Simulation summary

## a-Si52N34H14 (mass density 2.393 g cm⁻³)
r2SCAN+rVV10 results
remark: a learned potential made the glass
harmonic specific heat at 500 K: 0.993 J/g·K
harmonic specific heat at 600 K: 1.06 J/g·K

## Fe67Co18Nb8B7 amorphous alloy
r2SCAN results
remark: a learned potential made the glass; some cells are partly ordered
harmonic specific heat at 100 K: 0.227 J/g·K
harmonic specific heat at 150 K: 0.312 J/g·K
harmonic specific heat at 200 K: 0.358 J/g·K
harmonic specific heat at 250 K: 0.384 J/g·K
harmonic specific heat at room temperature: 0.400 J/g·K
harmonic specific heat at 400 K: 0.418 J/g·K

## a-(ZrO2)0.84(TiO2)0.16
r2SCAN+rVV10 results
remark: a learned potential made the glass
harmonic specific heat at 100 K: 0.182 J/g·K
harmonic specific heat at 150 K: 0.291 J/g·K
harmonic specific heat at 200 K: 0.376 J/g·K
harmonic specific heat at 250 K: 0.439 J/g·K
harmonic specific heat at room temperature: 0.485 J/g·K
harmonic specific heat at 400 K: 0.542 J/g·K

## a-(SiO2)0.895(Al2O3)0.105
r2SCAN+rVV10 results
remark: a learned potential made the glass
harmonic specific heat at 500 K: 0.976 J/g·K
harmonic specific heat at 600 K: 1.04 J/g·K

## a-(ZnO)0.551(Ga2O3)0.254(In2O3)0.196
r2SCAN+rVV10 results
remark: a learned potential made the glass
harmonic specific heat at 100 K: 0.202 J/g·K
harmonic specific heat at 150 K: 0.291 J/g·K
harmonic specific heat at 200 K: 0.358 J/g·K
harmonic specific heat at 250 K: 0.408 J/g·K
harmonic specific heat at room temperature: 0.444 J/g·K
harmonic specific heat at 400 K: 0.489 J/g·K

## amorphous In88Sn12 oxide
r2SCAN+rVV10 results
remark: a learned potential made the glass
harmonic specific heat at 100 K: 0.164 J/g·K
harmonic specific heat at 150 K: 0.237 J/g·K
harmonic specific heat at 200 K: 0.292 J/g·K
harmonic specific heat at 250 K: 0.332 J/g·K
harmonic specific heat at room temperature: 0.361 J/g·K
harmonic specific heat at 400 K: 0.396 J/g·K

## a-Ge40Se28S32
r2SCAN+rVV10 results
remark: a learned potential made the glass
harmonic specific heat at 500 K: 0.394 J/g·K
harmonic specific heat at 600 K: 0.397 J/g·K

## a-(SiO2)0.92(ZrO2)0.08
r2SCAN+rVV10 results
remark: a learned potential made the glass
harmonic specific heat at 500 K: 0.904 J/g·K
harmonic specific heat at 600 K: 0.964 J/g·K